Calculated properties

| Compound | Symmetry | Method | Result |
|---|---|---|---|
| Bi3 Ni2 | R-3c | r2SCAN+rVV10 | unit cell volume (hexagonal axes, Z = 6) 655.5 Å³ |
| Al6 As1 N2 P3 | P3m1 | MACE-MPA-0+D3(BJ) (machine-learned potential) | cell volume (12 atoms) 204.1 Å³; volume per atom 17.01 Å³ |
| Ag2 O4 Ti1 Zn1 | P-3m1 | MACE-MPA-0 (machine-learned potential) | conventional cell volume 102.5 Å³; number of formula units Z 1 |
| Al1 Re2 Ti1 | Fm-3m | GGA-PBEsol | unit-cell volume 229.8 Å³; number of formula units Z 4; volume per atom 14.36 Å³ |